Simulation summary

Q: What does PBEsol+U give for CaRhF<sub>6</sub> in R-3, rhombohedral?
A: The highest polar longitudinal frequency is 657 cm-1.

Q: What does r2SCAN and r2SCAN+rVV10 give for Ga2TeS2 in I41md?
A: The highest polar longitudinal frequency is 374 cm-1.

Task: estimate the r2SCAN and r2SCAN+rVV10 result for β-TeO2 in Pbca.
Answer: highest polar longitudinal frequency 773 cm-1

Task: estimate the r²SCAN result for BaSbAsO6 in P312.
Answer: highest polar longitudinal frequency 721 cm-1

Q: What does r2SCAN and r2SCAN+rVV10 give for dibismuth triselenide in C2/m, monoclinic?
A: The highest polar longitudinal frequency is 192 cm-1.

Q: What does r2SCAN and r2SCAN+rVV10 give for Ga<sub>7</sub>Te<sub>10</sub> in R32, rhombohedral?
A: The highest polar longitudinal frequency is 246 cm-1.